When Tc2Al (I4/mmm, no. 139) is calculated with DFT-r2SCAN, the N(EF) is 0.57 per eV per atom.
We ran DFT-r2SCAN on SrIr3B2 (P6/mmm, no. 191) and found that its N(EF) is 0.16 per eV per atom.
When Ba2CrThTe7 (Pnma, no. 62) is calculated with r2SCAN+rVV10, the N(EF) is 0.094 per eV per atom.
We ran DFT-r2SCAN on Mg2Al (Cmcm) and found that its N(EF) is 0.41 per eV per atom.
When Sr2GaSn6 (Amm2, no. 38) is calculated with DFT-r2SCAN, the N(EF) is 0.29 per eV per atom.
We ran DFT-r2SCAN on Y3ZnN (Pm-3m, no. 221) and found that its N(EF) is 0.47 per eV per atom.
We ran r2SCAN+rVV10 on SrCaBi (P4/nmm) and found that its N(EF) is 0.12 per eV per atom.
When CuZn4 (Cm, no. 8) is calculated with DFT-r2SCAN, the N(EF) is 0.22 per eV per atom.
When Sr3Al2Ge4 (C2/m, no. 12) is calculated with DFT-r2SCAN, the N(EF) is 0.019 per eV per atom.
We ran DFT-r2SCAN on CaRh2In9 (P6/mmm, no. 191) and found that its N(EF) is 0.31 per eV per atom.
When ZnSiP (Cm) is calculated with r2SCAN+rVV10, the N(EF) is 0.030 per eV per atom.
When Ra2EuUO6 (P21/c, no. 14) is calculated with DFT-r2SCAN, the N(EF) is 1.08 per eV per atom.
We ran DFT-r2SCAN on RhSn4S8 (R-3m) and found that its N(EF) is 0.25 per eV per atom.
We ran r2SCAN+U on Ac5Mo2O12 (C2/m) and found that its N(EF) is 0.063 per eV per atom.
When Cu2MgO4 (P3m1, no. 156) is calculated with DFT-r2SCAN, the N(EF) is 0.17 per eV per atom.
When Mg6Pd2Bi (Immm, no. 71) is calculated with DFT-r2SCAN, the N(EF) is 0.36 per eV per atom.